Simulation summary

Q: What does r2SCAN give for orthorhombic Co$_3$InY$_3$ in Cmcm, orthorhombic?
A: The states at the Fermi level per eV per atom of its element (Y 4d) is 0.48, the states at the Fermi level per eV per atom of its element (Co 3d) is 0.64, the states at the Fermi level per eV per atom of its element (In 5s) is 0.025 and the states at the Fermi level per eV per atom of its element (In 5p) is 0.55.

Task: estimate the r2SCAN result for tetragonal BaNb$_4$O$_{12}$Sr$_3$ in P4/mmm, tetragonal.
Answer: states at the Fermi level per eV per atom of its element (Ba 5d) 0.054, states at the Fermi level per eV per atom of its element (Sr 4d) 0.045, states at the Fermi level per eV per atom of its element (Nb 4d) 1.00 and states at the Fermi level per eV per atom of its element (O 2p) 0.055

Task: estimate the r2SCAN result for rhombohedral Au$_4$CrZn$_3$ in R-3m, rhombohedral.
Answer: states at the Fermi level per eV per atom of its element (Cr 3d) 0.50, states at the Fermi level per eV per atom of its element (Au 5d) 0.058 and states at the Fermi level per eV per atom of its element (Zn 3d) 0.005

Task: estimate the r2SCAN result for hexagonal Al$_3$Ni$_2$Tm in P6/mmm, hexagonal.
Answer: states at the Fermi level per eV per atom of its element (Tm 5d) 0.54, states at the Fermi level per eV per atom of its element (Ni 3d) 0.30 and states at the Fermi level per eV per atom of its element (Al 3p) 0.21

Q: What does r2SCAN give for monoclinic As$_2$AuSb in C2/m, monoclinic?
A: The states at the Fermi level per eV per atom of its element (Au 5d) is 0.12, the states at the Fermi level per eV per atom of its element (Sb 5s) is 0.040, the states at the Fermi level per eV per atom of its element (Sb 5p) is 0.48, the states at the Fermi level per eV per atom of its element (As 4s) is 0.030 and the states at the Fermi level per eV per atom of its element (As 4p) is 0.16.

Q: What does r2SCAN give for Zr5CuBi3 in P63/mcm?
A: The states at the Fermi level per eV per atom of its element (Zr 4d) is 0.73, the states at the Fermi level per eV per atom of its element (Cu 3d) is 0.13, the states at the Fermi level per eV per atom of its element (Bi 6s) is 0.010 and the states at the Fermi level per eV per atom of its element (Bi 6p) is 0.069.

Task: estimate the r2SCAN result for orthorhombic AlB$_2$FeMn in Amm2, orthorhombic.
Answer: states at the Fermi level per eV per atom of its element (Mn 3d) 0.46, states at the Fermi level per eV per atom of its element (Fe 3d) 0.44, states at the Fermi level per eV per atom of its element (Al 3p) 0.086 and states at the Fermi level per eV per atom of its element (B 2p) 0.078

Q: What does r2SCAN give for orthorhombic As$_2$Mg$_2$MnRu in Ibam, orthorhombic?
A: The states at the Fermi level per eV per atom of its element (Mn 3d) is 0.20, the states at the Fermi level per eV per atom of its element (Ru 4d) is 0.87, the states at the Fermi level per eV per atom of its element (As 4s) is 0.015 and the states at the Fermi level per eV per atom of its element (As 4p) is 0.22.

Q: What does r2SCAN give for LaCo4Al in Cmmm?
A: The states at the Fermi level per eV per atom of its element (La 5d) is 0.47, the states at the Fermi level per eV per atom of its element (La 4f) is 0.055, the states at the Fermi level per eV per atom of its element (Co 3d) is 0.45 and the states at the Fermi level per eV per atom of its element (Al 3p) is 0.35.

Task: estimate the r2SCAN result for Hf3Mn2Fe7 in R-3m.
Answer: states at the Fermi level per eV per atom of its element (Hf 5d) 0.53, states at the Fermi level per eV per atom of its element (Mn 3d) 0.72 and states at the Fermi level per eV per atom of its element (Fe 3d) 0.50

Q: What does r2SCAN give for orthorhombic Nb$_5$Zr in Cmmm, orthorhombic?
A: The states at the Fermi level per eV per atom of its element (Zr 4d) is 1.32 and the states at the Fermi level per eV per atom of its element (Nb 4d) is 1.28.

Task: estimate the r2SCAN result for orthorhombic Co$_3$Hf$_2$Pt$_3$ in Pmmm, orthorhombic.
Answer: states at the Fermi level per eV per atom of its element (Hf 5d) 0.11, states at the Fermi level per eV per atom of its element (Co 3d) 0.53 and states at the Fermi level per eV per atom of its element (Pt 5d) 0.078

Q: What does r2SCAN give for triclinic Pd$_{13}$Se$_2$ in P-1, triclinic?
A: The states at the Fermi level per eV per atom of its element (Pd 4d) is 0.78 and the states at the Fermi level per eV per atom of its element (Se 4p) is 0.46.

Task: estimate the r2SCAN result for tetragonal Ge$_2$NiYZn in I-4m2, tetragonal.
Answer: states at the Fermi level per eV per atom of its element (Y 4d) 0.35, states at the Fermi level per eV per atom of its element (Ni 3d) 0.31, states at the Fermi level per eV per atom of its element (Zn 3d) 0.009, states at the Fermi level per eV per atom of its element (Ge 4s) 0.014 and states at the Fermi level per eV per atom of its element (Ge 4p) 0.16

Task: estimate the r2SCAN result for Y5Pd2As in I4/mcm.
Answer: states at the Fermi level per eV per atom of its element (Y 4d) 0.65, states at the Fermi level per eV per atom of its element (Pd 4d) 0.095, states at the Fermi level per eV per atom of its element (As 4s) 0.022 and states at the Fermi level per eV per atom of its element (As 4p) 0.061

Q: What does r²SCAN+rVV10 give for Ba3Ce2UP6 in C2/m?
A: The states at the Fermi level per eV per atom of its element (Ba 5d) is 0.034, the states at the Fermi level per eV per atom of its element (Ce 5d) is 0.017, the states at the Fermi level per eV per atom of its element (Ce 4f) is 5.24, the states at the Fermi level per eV per atom of its element (U 6d) is 0.012, the states at the Fermi level per eV per atom of its element (U 5f) is 0.043 and the states at the Fermi level per eV per atom of its element (P 3p) is 0.010.